First-principles data

r2SCAN meta-GGA predicts that Ni2FeAl in I4/mmm has a total magnetic moment of 3.97 μB/formula unit.
r2SCAN meta-GGA gives BaTa2O6 in Pbam a total magnetic moment of 0.00 μB/formula unit.
r2SCAN meta-GGA gives NbV2In in Fm-3m a total magnetic moment of 0.00 μB/formula unit.
r2SCAN+rVV10 gives Na2ZrS3 in C2/m a total magnetic moment of 0.00 μB/formula unit.
r2SCAN meta-GGA gives MgB2O4 in Pbcn a total magnetic moment of 0.00 μB/formula unit.
MS0 gives Cs2LiVI6 in P-3m1 (remark: other calculations of this phase find no net moment) a total magnetic moment of 2.0 μB/formula unit.
r2SCANh gives LiHf3NiPd2AlSn2 in Imm2 a total magnetic moment of 0.00 μB/formula unit.
r2SCAN meta-GGA predicts that LiZnCl3 in Cmc21 has a total magnetic moment of 0.00 μB/formula unit.
DFT (PBEsol) predicts that FeCo2CSn in P4/mmm (remark: another spin order may be lower) has a total magnetic moment of 2.26 μB/formula unit.
r2SCAN meta-GGA predicts that NaTiHg in Pmmn has a total magnetic moment of 0.1 μB/formula unit.
r2SCAN meta-GGA predicts that Ti2SiC in P63/mmc has a total magnetic moment of 0.00 μB/formula unit.
r2SCAN-L gives Y2CoAl in P4/mmm (remark: other calculations of this phase find no net moment) a total magnetic moment of 0.80 μB/formula unit.
r2SCAN meta-GGA gives YZrIrO6 in I4mm a total magnetic moment of 0.00 μB/formula unit.
r2SCAN meta-GGA predicts that SrY2Rh9 in R-3m has a total magnetic moment of 0.00 μB/formula unit.
optB88-vdW predicts that Mn2SnNi9 in P-3m1 (remark: another spin order may be lower) has a total magnetic moment of 9.63 μB/formula unit.
r2SCAN meta-GGA predicts that La2CoGe2 in C2/m has a total magnetic moment of 0.00 μB/formula unit.
r2SCAN meta-GGA gives K2NaBP2 in C2/m a total magnetic moment of 0.00 μB/formula unit.
WC gives MnBi2S4 in R-3m (remark: another spin order may be lower) a total magnetic moment of 5.00 μB/formula unit.
r2SCAN meta-GGA predicts that FeNi4 in I4/m has a total magnetic moment of 5.84 μB/formula unit.
r2SCAN meta-GGA gives SrFe2B2O6 in I4/mcm a total magnetic moment of 0.00 μB/formula unit.
r2SCAN meta-GGA predicts that KCr3TaO9 in Pmn21 (remark: another spin order may be lower) has a total magnetic moment of 6.01 μB/formula unit.
r2SCAN meta-GGA predicts that LiAu2 in Fd-3m has a total magnetic moment of 0.00 μB/formula unit.
r2SCAN meta-GGA gives Ag3HfTe4 in P-43m a total magnetic moment of 0.00 μB/formula unit.
HSE06 hybrid DFT gives CoAlF5 in Immm a total magnetic moment of 0.00 μB/formula unit.